Computed values

Ge2Sb2S5 (P-3m1, no. 164), electrons by r2SCAN with spin–orbit coupling (remark: The undoped crystal's own electrons and holes change the coefficient by 10 μV/K or more up to 10²⁰ per cm³ at 300 K, up to 10²⁰ at 600 K and up to 10²¹ at 900 K, and the second set's often at heavier doping and lower temperature too. Those values hang on the overlap, and on giving electrons and holes the same relaxation time. r2SCAN can close a real gap. HSE06 gives these bands a gap of 0.07 eV) -> thermopower at 300 K for a doping level of 1e+18 cm⁻³ -19 uV/K, thermopower at 300 K for a doping level of 1e+19 cm⁻³ -22 uV/K, thermopower at 300 K for a doping level of 1e+20 cm⁻³ -51 uV/K, thermopower at 300 K for a doping level of 1e+21 cm⁻³ -38 uV/K
vacancy-ordered double perovskite cesium hexachloroplatinate (Fm-3m, no. 225), electrons by HSE06 with spin–orbit coupling -> thermopower at 300 K for a doping level of 1e+18 cm⁻³ -561 uV/K, thermopower at 300 K for a doping level of 1e+19 cm⁻³ -364 uV/K, thermopower at 300 K for a doping level of 1e+20 cm⁻³ -178 uV/K, thermopower at 300 K for a doping level of 1e+21 cm⁻³ -51 uV/K
GeSi2O6 (C2/c), electrons by HSE06 with spin–orbit coupling -> thermopower at 300 K for a doping level of 1e+18 cm⁻³ -415 uV/K, thermopower at 300 K for a doping level of 1e+19 cm⁻³ -224 uV/K, thermopower at 300 K for a doping level of 1e+20 cm⁻³ -74 uV/K
Zr3Pd4Bi2Sb2 (I-42m, no. 121), electrons by HSE06 with spin–orbit coupling -> thermopower at 300 K for a doping level of 1e+18 cm⁻³ -452 uV/K, thermopower at 300 K for a doping level of 1e+19 cm⁻³ -268 uV/K, thermopower at 300 K for a doping level of 1e+20 cm⁻³ -147 uV/K, thermopower at 300 K for a doping level of 1e+21 cm⁻³ -52 uV/K
AgCuS (silver copper sulfide) (Pnma, no. 62), electrons by HSE06 with spin–orbit coupling -> thermopower at 300 K for a doping level of 1e+18 cm⁻³ -441 uV/K, thermopower at 300 K for a doping level of 1e+19 cm⁻³ -247 uV/K, thermopower at 300 K for a doping level of 1e+20 cm⁻³ -96 uV/K, thermopower at 300 K for a doping level of 1e+21 cm⁻³ -66 uV/K
TiNiGe (Pnma), electrons by HSE06 with spin–orbit coupling -> thermopower at 300 K for a doping level of 1e+18 cm⁻³ -33 uV/K, thermopower at 300 K for a doping level of 1e+19 cm⁻³ -33 uV/K, thermopower at 300 K for a doping level of 1e+20 cm⁻³ -36 uV/K, thermopower at 300 K for a doping level of 1e+21 cm⁻³ -26 uV/K
Ca2AsI (R-3m), holes by HSE06 with spin–orbit coupling -> thermopower at 300 K for a doping level of 1e+18 cm⁻³ 466 uV/K, thermopower at 300 K for a doping level of 1e+19 cm⁻³ 275 uV/K, thermopower at 300 K for a doping level of 1e+20 cm⁻³ 128 uV/K, thermopower at 300 K for a doping level of 1e+21 cm⁻³ 73 uV/K
Li2UO4 (Pnma), electrons by r2SCAN with spin–orbit coupling (remark: The undoped crystal's own electrons and holes change the coefficient by 10 μV/K or more up to 10¹⁸ per cm³ at 900 K, and the second set's often at heavier doping and lower temperature too. Those values hang on the gap, and on giving electrons and holes the same relaxation time. r2SCAN usually makes a gap too narrow; The electrons are so heavy that they may hop rather than move in bands, which the calculation assumes) -> thermopower at 300 K for a doping level of 1e+18 cm⁻³ -824 uV/K, thermopower at 300 K for a doping level of 1e+19 cm⁻³ -626 uV/K, thermopower at 300 K for a doping level of 1e+20 cm⁻³ -427 uV/K, thermopower at 300 K for a doping level of 1e+21 cm⁻³ -226 uV/K
Rb2Au3Tl (Pmma, no. 51), holes by HSE06 with spin–orbit coupling -> thermopower at 300 K for a doping level of 1e+18 cm⁻³ -4 uV/K, thermopower at 300 K for a doping level of 1e+19 cm⁻³ -3 uV/K, thermopower at 300 K for a doping level of 1e+20 cm⁻³ -2 uV/K, thermopower at 300 K for a doping level of 1e+21 cm⁻³ 4 uV/K
MgHg2CdTe4 (I-42m, no. 121), holes by r2SCAN with spin–orbit coupling (remark: The undoped crystal's own electrons and holes change the coefficient by 10 μV/K or more up to 10¹⁸ per cm³ at 600 K and up to 10¹⁹ at 900 K, and the second set's often at heavier doping and lower temperature too. Those values, of which some even have their sign reversed, hang on the gap, and on giving electrons and holes the same relaxation time. r2SCAN usually makes a gap too narrow. HSE06 gives these bands a gap of 0.85 eV) -> thermopower at 300 K for a doping level of 1e+18 cm⁻³ 469 uV/K, thermopower at 300 K for a doping level of 1e+19 cm⁻³ 276 uV/K, thermopower at 300 K for a doping level of 1e+20 cm⁻³ 110 uV/K, thermopower at 300 K for a doping level of 1e+21 cm⁻³ 32 uV/K
Ba2CaS3 (P-3m1, no. 164), electrons by HSE06 with spin–orbit coupling -> thermopower at 300 K for a doping level of 1e+18 cm⁻³ -500 uV/K, thermopower at 300 K for a doping level of 1e+19 cm⁻³ -304 uV/K, thermopower at 300 K for a doping level of 1e+20 cm⁻³ -128 uV/K, thermopower at 300 K for a doping level of 1e+21 cm⁻³ -31 uV/K
Cs2NaErF6 (Fm-3m), electrons by r2SCAN with spin–orbit coupling -> thermopower at 300 K for a doping level of 1e+18 cm⁻³ -392 uV/K, thermopower at 300 K for a doping level of 1e+19 cm⁻³ -202 uV/K, thermopower at 300 K for a doping level of 1e+20 cm⁻³ -63 uV/K
C4H14CdCl4N2 (P21/c, no. 14), holes by HSE06 with spin–orbit coupling -> thermopower at 300 K for a doping level of 1e+18 cm⁻³ 713 uV/K, thermopower at 300 K for a doping level of 1e+19 cm⁻³ 514 uV/K, thermopower at 300 K for a doping level of 1e+20 cm⁻³ 318 uV/K, thermopower at 300 K for a doping level of 1e+21 cm⁻³ 127 uV/K
low-temperature monoclinic sodium closo-dodecaborate, electrons by HSE06 with spin–orbit coupling -> thermopower at 300 K for a doping level of 1e+18 cm⁻³ -418 uV/K, thermopower at 300 K for a doping level of 1e+19 cm⁻³ -226 uV/K, thermopower at 300 K for a doping level of 1e+20 cm⁻³ -75 uV/K
CsNbF6 (cesium hexafluoroniobate) (R-3, no. 148), holes by HSE06 with spin–orbit coupling (remark: The holes are so heavy that they may hop rather than move in bands, which the calculation assumes) -> thermopower at 300 K for a doping level of 1e+18 cm⁻³ 846 uV/K, thermopower at 300 K for a doping level of 1e+19 cm⁻³ 647 uV/K, thermopower at 300 K for a doping level of 1e+20 cm⁻³ 449 uV/K, thermopower at 300 K for a doping level of 1e+21 cm⁻³ 253 uV/K
Ca2GeS3 (Immm), holes by r2SCAN with spin–orbit coupling -> thermopower at 300 K for a doping level of 1e+18 cm⁻³ 626 uV/K, thermopower at 300 K for a doping level of 1e+19 cm⁻³ 428 uV/K, thermopower at 300 K for a doping level of 1e+20 cm⁻³ 234 uV/K, thermopower at 300 K for a doping level of 1e+21 cm⁻³ 69 uV/K
CN (Pnnm), holes by HSE06 with spin–orbit coupling -> thermopower at 300 K for a doping level of 1e+18 cm⁻³ 447 uV/K, thermopower at 300 K for a doping level of 1e+19 cm⁻³ 253 uV/K, thermopower at 300 K for a doping level of 1e+20 cm⁻³ 91 uV/K, thermopower at 300 K for a doping level of 1e+21 cm⁻³ 21 uV/K
LaCuS2 (P21/c), electrons by r2SCAN with spin–orbit coupling -> thermopower at 300 K for a doping level of 1e+18 cm⁻³ -454 uV/K, thermopower at 300 K for a doping level of 1e+19 cm⁻³ -262 uV/K, thermopower at 300 K for a doping level of 1e+20 cm⁻³ -116 uV/K, thermopower at 300 K for a doping level of 1e+21 cm⁻³ -61 uV/K
Hg2P3Cl (C2/c, no. 15), electrons by HSE06 with spin–orbit coupling -> thermopower at 300 K for a doping level of 1e+18 cm⁻³ -413 uV/K, thermopower at 300 K for a doping level of 1e+19 cm⁻³ -222 uV/K, thermopower at 300 K for a doping level of 1e+20 cm⁻³ -77 uV/K, thermopower at 300 K for a doping level of 1e+21 cm⁻³ -31 uV/K
anti-K2NiF4-type Sr4Sb2O, electrons by r2SCAN with spin–orbit coupling -> thermopower at 300 K for a doping level of 1e+18 cm⁻³ -340 uV/K, thermopower at 300 K for a doping level of 1e+19 cm⁻³ -158 uV/K, thermopower at 300 K for a doping level of 1e+20 cm⁻³ -47 uV/K
Ba2Ca2Sb2S (I4/mmm, no. 139), holes by r2SCAN with spin–orbit coupling (remark: The undoped crystal's own electrons and holes change the coefficient by 10 μV/K or more up to 10¹⁸ per cm³ at 900 K, and the second set's often at heavier doping and lower temperature too. Those values hang on the gap, and on giving electrons and holes the same relaxation time. r2SCAN usually makes a gap too narrow. HSE06 gives these bands a gap of 0.88 eV) -> thermopower at 300 K for a doping level of 1e+18 cm⁻³ 423 uV/K, thermopower at 300 K for a doping level of 1e+19 cm⁻³ 239 uV/K, thermopower at 300 K for a doping level of 1e+20 cm⁻³ 106 uV/K, thermopower at 300 K for a doping level of 1e+21 cm⁻³ 18 uV/K
Sr4CaF10 (I4/m, no. 87), holes by r2SCAN with spin–orbit coupling -> thermopower at 300 K for a doping level of 1e+18 cm⁻³ 762 uV/K, thermopower at 300 K for a doping level of 1e+19 cm⁻³ 564 uV/K, thermopower at 300 K for a doping level of 1e+20 cm⁻³ 367 uV/K, thermopower at 300 K for a doping level of 1e+21 cm⁻³ 183 uV/K
CaSeO4 (calcium selenate) (Cmce, no. 64), holes by HSE06 with spin–orbit coupling -> thermopower at 300 K for a doping level of 1e+18 cm⁻³ 700 uV/K, thermopower at 300 K for a doping level of 1e+19 cm⁻³ 502 uV/K, thermopower at 300 K for a doping level of 1e+20 cm⁻³ 309 uV/K, thermopower at 300 K for a doping level of 1e+21 cm⁻³ 139 uV/K
ScPtP (Pnma, no. 62), holes by r2SCAN with spin–orbit coupling (remark: The undoped crystal's own electrons and holes change the coefficient by 10 μV/K or more up to 10²⁰ per cm³ at 300 K, up to 10²¹ at 600 K and up to 10²¹ at 900 K, and the second set's often at heavier doping and lower temperature too. Those values, of which some even have their sign reversed, hang on the overlap, and on giving electrons and holes the same relaxation time. r2SCAN can close a real gap. HSE06 gives these bands no gap) -> thermopower at 300 K for a doping level of 1e+18 cm⁻³ -4 uV/K, thermopower at 300 K for a doping level of 1e+19 cm⁻³ -4 uV/K, thermopower at 300 K for a doping level of 1e+20 cm⁻³ 4 uV/K, thermopower at 300 K for a doping level of 1e+21 cm⁻³ 29 uV/K